Sr-La-Zn compound SrLaZn4 (P6/mmm, #191) by r2SCAN -> real part of the dielectric function at 633 nm -5.3, dielectric loss factor ε″ at 633 nm wavelength 16
Sc-Zr-Rh-Pd compound ScZrRhPd (F-43m, #216) by r2SCAN -> real part of the dielectric function at 633 nm -4.2, dielectric loss factor ε″ at 633 nm wavelength 7.9